Computed values

As measured, Tl4PbTe3 (I4/mcm) has a density of 9.161 g/cm³ (tetragonal, calculated from measured lattice parameters, X-ray).
Task: estimate the r2SCAN+rVV10 result for thallium lead telluride (Tl4PbTe3) in I4/mcm, no. 140.
Answer: modulus of rigidity 17.9 GPa, E-modulus 45.6 GPa, transverse contraction ratio 0.27, volumetric mass density 9.05 g cm⁻³, hydrostatic bulk modulus 33.1 GPa and universal anisotropic index 0.05

Measurements on PbMoO4 (I41/a) find a shear modulus of 24 GPa and a Young's modulus of 66 GPa.
Task: estimate the r2SCAN result for lead molybdenum oxide (PbMoO4) in P-1, no. 2.
Answer: modulus of rigidity 17 GPa and E-modulus 47 GPa

Task: estimate the r2SCAN result for Ca5Au2Sb in I4/mcm.
Answer: modulus of rigidity 19.5 GPa, E-modulus 50.2 GPa, transverse contraction ratio 0.29, volumetric mass density 5.15 g cm⁻³, hydrostatic bulk modulus 38.6 GPa and universal anisotropic index 0.57

Task: estimate the r2SCAN+rVV10 result for barium lanthanum yttrium telluride (Ba3La2YTe6) in C2/m, no. 12.
Answer: modulus of rigidity 24.7 GPa, E-modulus 62.9 GPa, transverse contraction ratio 0.27, volumetric mass density 5.82 g cm⁻³, hydrostatic bulk modulus 46.0 GPa and universal anisotropic index 2.5

Task: estimate the r2SCAN result for hafnium aluminum nitride (Hf6AlN) in R-3, no. 148.
Answer: modulus of rigidity 58 GPa and E-modulus 151 GPa

Task: estimate the r2SCAN result for Hf3Al3C5 in P63/mmc.
Answer: modulus of rigidity 174 GPa and E-modulus 411 GPa

Task: estimate the r2SCAN result for the Ba-Zn-In compound Ba4Zn3In in I4/mmm, no. 139.
Answer: modulus of rigidity 15.5 GPa, E-modulus 38.1 GPa, transverse contraction ratio 0.23, volumetric mass density 5.05 g cm⁻³, hydrostatic bulk modulus 23.1 GPa and universal anisotropic index 0.22

Q: What does r2SCAN give for potassium beryllium phosphide (KBe4P3) in P4/mmm, no. 123?
A: The modulus of rigidity is 40 GPa and the E-modulus is 97 GPa.